First-principles data

r2SCAN predicts that Al2Pd2La in I4/mmm, no. 139 has a wavelength of the dip in R(λ) of 400 nm and a minimum reflectance of the dip of 36 %. r²SCAN+rVV10 gives CuCe2KSe4 in Cmcm, no. 63 a Cu 3d-band center vs. VBM (occupied states) of -2.35 eV, a number of electrons in occupied 4p states per Se atom of 4.7 and a Se 4p-band center vs. VBM (occupied states) of -3.08 eV. HSE06 predicts that SnZn11Te8Se4 in P1, no. 1 has a calculated band gap of 1.5 eV. LDA gives a 2D sheet of Te2Se (180°-twisted bilayer, Te-on-Te stacking) (remark: doubtful) an ionization energy of 5.8 eV. r2SCAN gives CdTlCsF6 in Imma, no. 74 a cesium electric field gradient (V_zz) of -2.44 ×10²¹ V/m², a η of the EFG at Cs of 0.45, a magnitude of the Cs quadrupole coupling constant of 0.203 MHz, a highest-frequency Cs NQR line of 0.043 MHz, a thallium electric field gradient (V_zz) of 12.9 ×10²¹ V/m² and a η of the EFG at Tl of 0.78. r2SCAN predicts that Rh3As2 in P21/m, no. 11 has a plasma frequency of 3.13 eV, an rms Fermi velocity ⟨v_F²⟩^(1/2) of 4.07 ×10⁵ m/s, an interconnect figure of merit ρλ of 21.5 ×10⁻¹⁶ Ω m², a smallest principal plasma frequency of 2.70 eV, a max. plasma freq. of 3.42 eV and a ρλ along the most favorable axis of 17.5 ×10⁻¹⁶ Ω m². r2SCAN gives RuNi2U in P4/mmm, no. 123 a number of electrons in occupied 4d states per Ru atom of 7.2 and a centre of gravity of the occupied Ru 4d states with respect to the Fermi energy of -3.20 eV. HSE06 predicts that a neutral S interstitial in MgS in F-43m (54-atom cell, Mg-rich) (remark: doubtful: it includes the strain energy of another functional's geometry) has a formation energy of 4.8 eV. r²SCAN + SOC gives electrons as charge carriers in HgMgSi2As4 in I-4, no. 82 a maximum S²σ/τ at 300 K for abs(S) ≥ 100 μV/K of 3.2 ×10¹⁰ W/(m K² s), a maximum S²σ/τ at 600 K for abs(S) ≥ 100 μV/K of 14 ×10¹⁰ W/(m K² s) and a maximum S²σ/τ at 900 K for abs(S) ≥ 100 μV/K of 32 ×10¹⁰ W/(m K² s). HSE06 predicts that the Ru 3d5/2 core level of AuRu2O3F6 in Cm has a core-level binding energy referenced to the VBM of 280.68 eV. r²SCAN+rVV10 predicts that Sc5Se8 in C2/m, no. 12 has a width of the energy range where the principal components of Re ε differ in sign of 0.00 eV and an average imaginary part of the interband relative permittivity (800–2500 nm) of 4.4. r2SCAN gives ReEuSr2O6 in C2/m, no. 12 an E_f of -2.7 eV per atom.